Compound, Space group, System, Method, Remark, Result, measured
hcp Tc, -, -, hybrid DFT (HSE06), -, G (polycrystalline average) 132 GPa; orientation-averaged Young's modulus 350 GPa; isotropic transverse contraction ratio 0.330; C11 552 GPa; C12 269 GPa; C13 205 GPa, "shear modulus 122 GPa (hcp, polycrystal, 298 K), Young's modulus 322 GPa (hcp), Poisson's ratio 0.31 (hcp)"
Cu4KAsS4, #4, -, hybrid DFT (HSE06), -, theoretical direct gap Eg^dir 2.49 eV, -
KBrF, #139, -, DFT (r2SCAN), -, low-frequency dielectric constant 7.6, -
Cs2PtF4Cl2, I4/mmm, +2% uniaxial strain along [001], DFT-PBEsol, without LO-TO splitting, highest optical phonon frequency at Γ 554 cm⁻¹, -
AlSnAsO4, Pmc21, -, r²SCAN+rVV10, -, V/N 13.1 A^3/atom, -
gamma-MoC, P-6m2, -2% biaxial strain in the (0001) plane, PET-OMAD-S (machine-learned potential), -, lowest optical-branch frequency at the BZ center (negative for an imaginary mode) 605.8 cm⁻¹, -
Al2Ag2SeS3, #5, Vac(Se), r²SCAN with HSE06 band edges, -, E(2+/0) - E_VBM 0.99 eV; E_CBM - E(2+/0) 1.92 eV; E(0/-) - E_VBM 2.32 eV; E_CBM - E(0/-) 0.59 eV, -
Ga2ZnGeN4, #31, -, DFT (r2SCAN), -, mass per unit volume 6.09 g/cm^3; E_coh 4.27 eV/atom, -